Computed values

At the r2SCAN level, O6Ru2Sr (space group P-31m, no. 162) (under biaxial strain of +1.6% in the (10-10) plane) shows a lowest Γ-point phonon frequency excluding acoustic modes (imaginary reported as negative) of 104.0 cm^-1.